W3MoS3Se5 (space group Pm), molybdenum-site iron (Fe_Mo), 1 in 4 by DFT (r2SCAN) (remark: doubtful: it includes the strain energy of another functional's geometry) → substitution energy 3.2 eV